## monoclinic Sr3Si2Sb4 (space group C2/c)
r²SCAN results
unit cell volume (Z = 4): 1183 Å³

## B7N4As3 (space group I-4m2)
r²SCAN+rVV10 results
unit cell volume: 248.0 Å³
number of formula units Z: 2

## hexagonal PdSn (space group P6_3/mmc)
GGA-PBEsol results
volume of the unit cell (4 atoms): 78.96 Å³

## hexagonal Zr3NiCu2Al3 (space group P-62m)
r²SCAN results
conventional cell volume: 146.3 Å³
number of formula units Z: 1

## tetragonal Hf4FeZn3 (space group P4/mmm)
r²SCAN results
conventional cell volume: 137.9 Å³
number of atoms in the cell: 8

## rutile-type cupric fluoride (space group P4_2/mnm)
PET-OMat-S (machine-learned potential) results
remark: not the ground state
unit-cell volume (Z = 2): 69.45 Å³

## PbSbO2Cl (space group Cmcm)
MACE-MPA-0 (machine-learned potential) results
volume of the conventional unit cell: 399.3 Å³
number of formula units Z: 4

## SrCuGe (space group P63/mmc)
r²SCAN+D3(BJ)-ATM results
unit-cell volume: 138.3 Å³
number of formula units Z: 2

## orthorhombic MgFeIr (space group Imma)
r²SCAN results
cell volume V: 184.6 Å³
number of atoms in the cell: 12

## cubic TiNi2Pt (space group Fm-3m)
r²SCAN results
conventional cell volume: 205.3 Å³
number of atoms in the cell: 16

## hexagonal molybdenum tetraboride (space group P6_3/mmc)
LDA results
volume of the unit cell: 80.05 Å³
number of atoms in the cell: 10

## trigonal AgNi2Al (space group P3m1)
GGA-PBE results
conventional cell volume: 54.53 Å³
number of atoms in the cell: 4

## orthorhombic W2Ru3IrCo2 (space group Pmm2)
GGA-PBEsol results
unit-cell volume: 105.1 Å³
number of atoms in the cell: 8

## trigonal tellurium
TPSS results
unit cell volume: 104.0 Å³
number of atoms in the cell: 3

## TaWMo2P4 (space group P-6m2)
GGA-PBE results
unit cell volume (Z = 1): 146.4 Å³

## monoclinic ArNiF4 (space group P2_1/c)
r²SCAN+rVV10 results
unit cell volume (12 atoms): 182.8 Å³